Calculated properties

MnCuO3 (P-1, no. 2) by PBEsol+U -> highest polar longitudinal frequency 681 cm-1
half-Heusler lithium zinc nitride by DFT (r2SCAN) -> highest polar longitudinal frequency 614 cm-1
monoclinic copper difluoride by PBEsol+U -> highest polar longitudinal frequency 584 cm-1
C2H6MnO6P2 (P-1, no. 2) by r²SCAN+rVV10 and HSE06 -> highest polar longitudinal frequency 3099 cm-1
LaBiO3 (Pnma) by DFT (r2SCAN) -> highest polar longitudinal frequency 607 cm-1
Bi2TlCl7 (P-1, no. 2) by r²SCAN and r²SCAN+rVV10 -> highest polar longitudinal frequency 284 cm-1
GaCd2AgTe4 (I-42m, no. 121) by r²SCAN and r²SCAN+rVV10 -> highest polar longitudinal frequency 210 cm-1
Cu3Ga2(SeO3)6 (P21/c) by r²SCAN and HSE06 -> highest polar longitudinal frequency 854 cm-1
TaFeNi2O6 (R3, no. 146) by r²SCAN+U and HSE06 -> highest polar longitudinal frequency 790 cm-1
ordered Ga0.25Al0.75N (Pm, no. 6) by DFT (r2SCAN) -> highest polar longitudinal frequency 884 cm-1
tetragonal dizinc titanate by DFT (r2SCAN) -> highest polar longitudinal frequency 720 cm-1
W2SrBaO8 (I-4m2, no. 119) by DFT (r2SCAN) -> highest polar longitudinal frequency 919 cm-1
Mn(H2PO4)2·4H2O (P-1, no. 2) by r²SCAN+U+rVV10 and HSE06 -> highest polar longitudinal frequency 3769 cm-1
WCl6 (tungsten(VI) chloride) (P-3m1, no. 164) by r²SCAN and r²SCAN+rVV10 -> highest polar longitudinal frequency 407 cm-1
Cs6OCl4 (R-3c, no. 167) by r²SCAN and r²SCAN+rVV10 -> highest polar longitudinal frequency 263 cm-1
half-Heusler ScPtSb (F-43m) by DFT (r2SCAN) -> highest polar longitudinal frequency 236 cm-1